* Ge2 Hf1 Te4 in R-3m, no. 166: r²SCAN+rVV10 volume of the unit cell (hexagonal axes, 21 atoms) 615.5 Å³
* La3 O4 in P-31m, no. 162: r²SCAN volume of the unit cell 253.7 Å³, number of atoms in the cell 14